1. Sn4AgPd3La2 (P-4m2, #115): r2SCAN N(EF) including spin-orbit coupling 0.44 per eV per atom
2. AuAg2Ba8 (C2/m, #12): r2SCAN N(EF) including spin-orbit coupling 0.86 per eV per atom
3. Au2Cu2Ni (C2/m, #12): r2SCAN N(EF) including spin-orbit coupling 0.45 per eV per atom
4. Pd2TeSe2 (P21/m): r2SCAN N(EF) including spin-orbit coupling 0.47 per eV per atom
5. PuTh3Ce2P6 (C2/m, #12): r2SCAN N(EF) including spin-orbit coupling 0.82 per eV per atom
6. AlPt4Ni3 (I4/mmm, #139): r2SCAN N(EF) including spin-orbit coupling 0.85 per eV per atom, atomisation energy per atom including spin-orbit effects 5.13 eV/atom
7. GaNiPu (P-62m, #189): r2SCAN N(EF) including spin-orbit coupling 0.64 per eV per atom
8. Ba4Th3PuN8 (R-3m): r2SCAN N(EF) including spin-orbit coupling 0.02 per eV per atom
9. 4Hc-tantalum(IV) selenide: r²SCAN+rVV10 N(EF) including spin-orbit coupling 0.51 per eV per atom
10. Pt5Fe3 (Ibam, #72): r2SCAN N(EF) including spin-orbit coupling 0.53 per eV per atom, atomisation energy per atom including spin-orbit effects 5.23 eV/atom
11. YLa3Sb4 (Cmmm, #65): r²SCAN+rVV10 N(EF) including spin-orbit coupling 0.10 per eV per atom
12. AgAu4Zn (C2/m): r2SCAN N(EF) including spin-orbit coupling 0.27 per eV per atom
13. Ir4ScB4 (P4_2/nmc, #137): r2SCAN N(EF) including spin-orbit coupling 0.42 per eV per atom, atomisation energy per atom including spin-orbit effects 6.51 eV/atom
14. Mn2NiPt5 (Pbam): r2SCAN N(EF) including spin-orbit coupling 0.54 per eV per atom, atomisation energy per atom including spin-orbit effects 5.07 eV/atom
15. Bi2Pd4Ca3As2 (P-3m1, #164): r2SCAN N(EF) including spin-orbit coupling 0.34 per eV per atom
16. CrHf6Si2 (P-62m, #189): r2SCAN N(EF) including spin-orbit coupling 0.68 per eV per atom, atomisation energy per atom including spin-orbit effects 5.82 eV/atom
17. Zn2CuSr2Sb3 (P6_3/mmc, #194): r²SCAN+rVV10 N(EF) including spin-orbit coupling 0.018 per eV per atom
18. Cu2AuSi (Pmmm): r2SCAN N(EF) including spin-orbit coupling 0.31 per eV per atom
19. Ir5Rh4 (I4/mmm, #139): r2SCAN N(EF) including spin-orbit coupling 0.93 per eV per atom, atomisation energy per atom including spin-orbit effects 5.93 eV/atom
20. Al16Fe3Pu4 (P4/mmm, #123): r2SCAN N(EF) including spin-orbit coupling 0.63 per eV per atom
21. PdAu6In (Amm2): r2SCAN N(EF) including spin-orbit coupling 0.34 per eV per atom
22. UCo2Ag2S6 (C2/m, #12): r2SCAN N(EF) including spin-orbit coupling 0.17 per eV per atom
23. SrAu3Zn2 (P6/mmm): r2SCAN N(EF) including spin-orbit coupling 0.40 per eV per atom
24. Ag2Sr3Sb3 (Cmcm, #63): r²SCAN+rVV10 N(EF) including spin-orbit coupling 0.27 per eV per atom